Simulation summary

crystal; symmetry; functional; result
In2PAs; R3m, no. 160; PBE+D3(BJ); "volume of the conventional unit cell (hexagonal axes) 327.4 Å³; number of formula units Z 3"
TlTiTe2; R3m, no. 160; r2SCAN+rVV10; unit-cell volume (hexagonal axes, 12 atoms) 338.5 Å³